ordered Zn0.5Cd0.5N6 (space group P1, no. 1)
functional: r²SCAN+D3(BJ)-ATM
mean high-frequency relative permittivity: 2.931
long-wavelength index of refraction (isotropic average): 1.712

CsRbAu2Te2Se4 (space group C2), +0.5% uniaxial strain along [100]
functional: GGA-PBEsol
remark: doubtful
mean high-frequency relative permittivity: 10.34
long-wavelength index of refraction (isotropic average): 3.216

InAl3S2Se4 (space group P1, no. 1)
functional: r²SCAN
mean high-frequency relative permittivity: 5.315
long-wavelength index of refraction (isotropic average): 2.305

ScZn2SbS5O (space group P1)
functional: GGA-PBEsol
remark: doubtful
mean high-frequency relative permittivity: 11.93
long-wavelength index of refraction (isotropic average): 3.453